- ZrHfO4 (Pc), complex of La at the Hf position and W at the Hf position (La_Hf–W_Hf), alloy in an ordered configuration: HSE (remark: the host may rearrange around La_Hf(+2)) binding energy (positive if they attract) (Fermi level at the host's own trapped hole's level) -0.05 eV
- hexagonal HfYB4 (P6/mmm): r²SCAN shear modulus 209 GPa, Young's modulus 468 GPa, Poisson ratio 0.12, density 7.88 g/cm³, hydrostatic bulk modulus 207 GPa, universal anisotropy index 0.07
- Ni3Si2O5(OH)4 (P31m): r2SCAN+U+rVV10 mean spins with what they induce (Ni) 2 μB
- monoclinic InAgTe2O8 (C2/m): HSE lowest optical phonon at the zone centre (negative if imaginary) 35.24 cm⁻¹
- orthorhombic MgBa2SbAs (Cmc21): HSE06 + spin-orbit coupling undoped Seebeck coefficient (600 K) -285 μV/K, undoped Seebeck coefficient (900 K) -238 μV/K
- La2Al2GeS8 (Cmc21): r²SCAN electron mass (along c) 0.64 m_e, electron mass (along a) 1.2 m_e, electron mass (along b) 3.3 m_e
- triclinic C4H12Br6O4Ta2 (P-1), under an applied pressure of 1 GPa: LDA calculated band gap 2.37 eV
- monoclinic PdMg2Si2 (C2/m): r²SCAN volume 17.1 Å³ per atom
- monoclinic C13H13ClFNO6 (P21): r2SCAN+rVV10 hole mass (along b) 4.8 m_e
- hexagonal PbPdCa (P-62m): PBEsol + spin-orbit coupling plasma energy (a) 3.0 eV, plasma energy (c) 3.2 eV
- CaYAlO4 (I4mm): r²SCAN mean Bader charge (Ca) 1.57 e, mean Bader charge (Y) 2.21 e, mean Bader charge (Al) 2.59 e, mean Bader charge (O) -1.59 e
- hexagonal Ti3Zr3Ge2Sb (P-62m): MACE-MPA-0 (machine-learned potential) lowest optical phonon at the zone centre (negative if imaginary) 105.2 cm⁻¹